Computed values

With r2SCAN+U+rVV10, we obtain for Tc$_2$CoO$_8$ (P$\bar{3}$m1, trigonal) (remark: has imaginary modes) a largest imaginary phonon frequency of -41 1/cm, a phonon cut-off frequency ν$_{max}$ of 1012 1/cm and a zone-center wavenumber ν$_{LO}$ of the highest longitudinal mode of 1008 1/cm.